{"formula": "Cu2O", "sg": "Pn-3m", "case": "Cl on O's site", "xc": "DFT-r2SCAN", "remark": "the host may rearrange around Cl_O(-1)", "transition level above valence band (+1/-1) [eV]": 0.21}
{"formula": "Sr4Sn2Bi5", "sg": "P2/m, #10", "xc": "r2SCAN+rVV10", "states at the Fermi level per eV per atom of its element (Sr 4d)": 0.24, "states at the Fermi level per eV per atom of its element (Sn 5s)": 0.054, "states at the Fermi level per eV per atom of its element (Sn 5p)": 0.36, "states at the Fermi level per eV per atom of its element (Bi 6s)": 0.034, "states at the Fermi level per eV per atom of its element (Bi 6p)": 0.49}
{"formula": "UAsTe", "sg": "P4/nmm, #129", "measured": "UAsTe (UGeTe type, I4/mmm): ordered moment = 1.6 μB (for U)", "xc": "r2SCAN-L", "density of states within about 0.2 eV of the Fermi level [states/eV per atom]": 1.120, "spin polarisation near the Fermi level [%]": 82.76, "largest spin moment on one atom [μB]": 2.416}
{"formula": "PdGeTe", "sg": "P213, #198", "xc": "DFT-HSE06", "computed band gap [eV]": 0.0}
{"formula": "Pa2HfSiN2", "sg": "P63/mmc, #194", "case": "(20-21) surface plane", "xc": "DFT-r2SCAN", "surface energy [J/m²]": 1.6}
{"formula": "BaCa2PuCl8", "sg": "P2/m, #10", "xc": "r2SCAN+rVV10", "effective density of valence states at 300 K [per cm³]": 1.1e+21, "distance to the next valence band of its spin [eV]": 0.00}
{"formula": "Ba2CdNpS5", "sg": "Cmc21, #36", "xc": "r2SCAN+rVV10", "electron density of states mass [m_e]": 7.9, "effective density of conduction states at 300 K [per cm³]": 5.5e+20, "distance to the next conduction band of its spin [eV]": 0.00, "distance to the conduction bottom of the other spin [eV]": 0.79, "hole mass [m_e]": 3.1, "hole density of states mass [m_e]": 2.6}
{"formula": "kesterite AgCuZnSnSe4", "case": "at 300 kelvin", "xc": "r2SCAN+rVV10", "frequency below which heat is carried (50%) [cm-1]": 22, "frequency below which heat is carried (90%) [cm-1]": 77}
{"formula": "ZrFe4B", "sg": "P6/mmm, #191", "xc": "DFT-r2SCAN", "field gradient Vzz (B) [×10²¹ V/m²]": -0.83, "field gradient's asymmetry (B)": 0.00, "quadrupole coupling size (B) [MHz]": 0.814, "highest NQR line (B) [MHz]": 0.407}
{"formula": "ScInSe2", "sg": "R-3m", "xc": "r2SCAN+rVV10", "electron mass (in the ab plane) [m_e]": 0.68, "electron mass (along c) [m_e]": 3.4}
{"formula": "Tl2AlGaS4", "sg": "I-42m, #121", "xc": "DFT-HSE06", "formation energy [eV per atom]": -0.8}
{"formula": "RaLaAgTe3", "sg": "Cmcm", "xc": "r2SCAN+rVV10", "field gradient Vzz (Ag) [×10²¹ V/m²]": -1.89, "field gradient's asymmetry (Ag)": 0.51, "field gradient Vzz (Ra) [×10²¹ V/m²]": -4.87, "field gradient's asymmetry (Ra)": 0.03, "field gradient Vzz (La) [×10²¹ V/m²]": 2.20, "field gradient's asymmetry (La)": 0.52}